Simulation summary

With r2SCAN meta-GGA, we obtain for B4 Co7 Zn1 (Amm2) a volume per atom of 8.8 Å³ per atom. Calculations on SrSn2 (Pnma) with PET-OMAD-S (machine-learned potential) yield a volume per atom of 30.8 Å³ per atom.